r²SCAN predicts that neutral Ga on the Al site (next to 4 As) in Ga5Al2As6Sb (Cm) (42-atom cell, from the pure elements) has a formation energy of 0.35 eV.

r²SCAN predicts that a neutral missing N atom in VRe3N2 (P-6m2) (N-rich) has a formation energy of 2.43 eV.

r²SCAN predicts that a neutral missing Rh atom in La2RhGe (Amm2) (24-atom cell, from the pure elements) has a formation energy of 1.35 eV.

r²SCAN+SOC gives a neutral missing Rh atom (site 2 of 3) in La2Rh4AgAs3 (P-4m2) (30-atom cell, from the pure elements) (remark: doubtful: it includes the strain energy of another functional's geometry) a formation energy of 1.45 eV.

r²SCAN predicts that a neutral Mo-on-Ga antisite in Mo6PtGa (Pm-3) (32-atom cell, from the pure elements) has a formation energy of 1.45 eV.

r²SCAN gives a neutral missing O atom in Ti8ON7 (Fm-3m) (O-rich) a formation energy of 4.89 eV.

r²SCAN gives neutral Zn on the Au site in Au2Cu3Zn3 (Pmmm) (32-atom cell, from the pure elements) a formation energy of 0.32 eV.

r²SCAN gives a neutral missing Si atom in Ca3Ga2Si3O12 garnet (Si-rich) a formation energy of 13.58 eV.